## BaHo₂PdO₅ (space group P4/mbm)
r²SCAN results
Cv (T = 50 K): 43.2 J/(mol K)
Cv (T = 100 K): 100.8 J/(mol K)
Cv (T = 200 K): 160.2 J/(mol K)
Cv (T = 298 K): 187.2 J/(mol K)
Cv (T = 600 K): 213.3 J/(mol K)
Cv (T = 1000 K): 220.5 J/(mol K)

## Mn3GeC (space group I4/mcm)
r²SCAN results
Cv (T = 50 K): 15.5 J/(mol K)
Cv (T = 100 K): 52.0 J/(mol K)
Cv (T = 200 K): 89.5 J/(mol K)
Cv (T = 298 K): 104.5 J/(mol K)
Cv (T = 600 K): 118.5 J/(mol K)
Cv (T = 1000 K): 122.5 J/(mol K)